Computed values

Q: What does r2SCAN give for Ba3SrTa2O9 (space group P6_3/mmc, hexagonal)?
A: The m_n* parallel to the (001) plane is 1.6 m_e and the effective mass of electrons along the crystallographic c axis is 1.7 m_e.